Calculated properties

MgAs2O4 (space group C2/m, monoclinic)
functional: PBEsol+D3
remark: doubtful
hole mass (harmonic mean over directions): 1.720 m_e

SrRh12B6 (space group R-3m)
functional: DFT (r2SCAN)
quadrupole coupling size (B): 0.562 MHz
highest NQR line (B): 0.307 MHz

LiLa2CuO2S2 (space group P-4m2, tetragonal), (100) in-plane biaxial strain of -0.8%
functional: DFT (r2SCAN)
lowest optical phonon at the zone centre (negative if imaginary): 72.11 cm⁻¹
mean electronic relative permittivity: 5.796
long-wavelength refractive index (mean over directions): 2.408

Co2In3 (space group C2/m, monoclinic)
functional: DFT (r2SCAN)
volume: 18.3 Å³/atom

RbSrCO3F (space group P-6m2, hexagonal)
functional: DFT (PBEsol)
lowest optical phonon at the zone centre (negative if imaginary): 84.82 cm⁻¹
mean electronic relative permittivity: 2.449
long-wavelength refractive index (mean over directions): 1.565
birefringence (extraordinary less ordinary index): -0.116

scheelite SrWO4 (space group I4_1/a, tetragonal)
functional: r2SCANh
highest phonon at Γ with LO-TO splitting: 951 cm⁻¹

tetragonal PbTiO3
functional: DFT (r2SCAN)
remark: doubtful: two programs disagree under PBEsol
lattice thermal conductivity along the c axis at 300 K: 4.017 W/(m K)
lab value: thermal conductivity 2 W/(m K) (single crystal)

Au2SnS3 (space group Cmc2_1, orthorhombic)
functional: HSE06+SOC
undoped Seebeck coefficient with scattering by density of states (900 K): 270 μV/K

YI3 (space group R-3, rhombohedral), p-type conduction
functional: HSE06+SOC
highest power factor over relaxation time (with a coefficient of at least 100 microvolt per K, 300 K): 6.5 ×10¹⁰ W/(m K² s)

Na3TlTh2Te6 (space group C2/m)
functional: r2SCAN+rVV10
volume: 34.0 Å³/atom

ScHf3Cu2 (space group P4mm, tetragonal)
functional: DFT (r2SCAN)
interband ε2 (3 eV): 15
interband ε2 (5 eV): 8.8

Pt2TiAl (space group Pmmn, orthorhombic)
functional: DFT (r2SCAN)
electrons per atom (filled shells, Pt 5d): 8.9
band centre from the Fermi level (filled shells, Pt 5d): -4.30 eV
electrons per atom (filled shells, Ti 3d): 2.8
band centre from the Fermi level (filled shells, Ti 3d): -2.76 eV
electrons per atom (filled shells, Al 3p): 2.5
band centre from the Fermi level (filled shells, Al 3p): -4.23 eV